Crystal	Symmetry	System	Theory	Remark	Result
Al$_{2}$Cr$_{3}$B$_{2}$	Cmmm	-1% biaxial strain in the (001) plane	PBEsol	not the ground state	calculated E$_{gap}$ 0.00 eV
AlGeSe$_{3}$	P$\bar{3}$1m	at 300 K	r²SCAN+rVV10	-	median group speed of heat-carrying modes in the direction of poorest heat conduction 1.7 km/s; median relaxation time τ of the heat carriers in the most thermally resistive direction 55 ps
hexagonal lutetium oxide	-	-	r2SCAN	-	density-of-states mass of conduction electrons 0.44 m_0; electron effective density of states (Nc) at 300 K 7.3e+18 cm^-3; energy of the next conduction band above the lowest one 1.26 eV; hole effective mass m$_{h}$* 1.3 m_0; m*$_{DOS}$,h 1.3 m_0; hole effective density of states (Nv) at 300 K 3.7e+19 cm^-3
barium tellurate	P2$_{1}$/c	(1 0 0) slab, O-terminated, with Ba beneath	r2SCAN	-	mean in-plane tensile surface stress 0.1 N/m
film of orthorhombic ZnGeN$_{2}$(010) on γ-Ca$_{2}$GeO$_{4}$(010)	-	-	r²SCAN+rVV10	-	W$_{sep}$ 1.50 J m-2; shortest interfacial contact distance 1.81 angstrom; interfacial dipole shift 1.59 eV
TaVCN	P63mc	-	MACE-MPA-0 (machine-learned potential)	-	ΔH$_{f}$ -0.76 eV/atom
TlVO$_{9}$S$_{2}$	P2$_{1}$2$_{1}$2$_{1}$	-	r2SCAN	-	ΔH$_{f}$ -1.67 eV/atom
AlPTe$_{3}$Se	P1	-	HSE06	-	V/N 32.5 Å3/atom
YLaSeS	R3m	-	r2SCAN	-	shear modulus G 40.9 GPa; Young's modulus 105 GPa; Poisson coefficient 0.29; ρ$_{calc}$ 5.70 g/cm^3; bulk modulus 81.7 GPa; A$_{U}$ 2.3
Pb$_{2}$NaKAs$_{2}$	P3m1	-	r²SCAN+rVV10	-	ΔH$_{f}$ -0.41 eV/atom
Ni$_{2}$PtCoMn$_{2}$	P4mm	-	PBEsol	-	V/N 11.9 Å3/atom
GaPd$_{4}$Sr$_{2}$As$_{3}$	P$\bar{4}$m2	-	r2SCAN	-	strontium electric field gradient (V$_{zz}$) -1.53 ×10²¹ V/m²; EFG asymmetry parameter η at the Sr site 0.60; magnitude of C$_{Q}$(Sr) 11.3 MHz; highest Sr NQR frequency 1.82 MHz; gallium electric field gradient (V$_{zz}$) -5.41 ×10²¹ V/m²; EFG asymmetry parameter η at the Ga site 0.00
GaAu$_{2}$BaGe	I$\bar{4}$m2	-	r2SCAN	-	V/N 23.2 Å3/atom
Ge$_{15}$Se$_{35}$Te$_{50}$ glass	-	-	r²SCAN+rVV10	a learned potential made the glass	harmonic specific heat at 100 K 0.186 J g⁻¹ K⁻¹; harmonic specific heat at 150 K 0.212 J g⁻¹ K⁻¹; harmonic specific heat at 200 K 0.224 J g⁻¹ K⁻¹; harmonic specific heat at 250 K 0.231 J g⁻¹ K⁻¹; harmonic specific heat at 300 K 0.234 J g⁻¹ K⁻¹; harmonic specific heat at 400 K 0.238 J g⁻¹ K⁻¹
Cu2HgPbS4	I-42m	-1% biaxial strain in the (001) plane	r2SCAN	-	a 5.571 angstrom; c-axis lattice parameter 11.37 angstrom; ρ$_{calc}$ 6.239 g/cm^3; average distance from each atom to its closest neighbor 2.365 angstrom; shortest bond length from S to its first coordination sphere 2.292 angstrom; maximum distance from S to its first-shell neighbors 2.602 angstrom
OsZrAs	P$\bar{6}$2m	-	r2SCAN	-	ω$_{p}$ 3.05 eV; rms electron group velocity at E$_{F}$ 2.72 ×10⁵ m/s; ρλ 16.2 ×10⁻¹⁶ Ω m²; ω$_{p}$,min 2.04 eV; maximum Drude plasma frequency 4.41 eV; product of resistivity and electron mean free path along the most favourable axis 7.88 ×10⁻¹⁶ Ω m²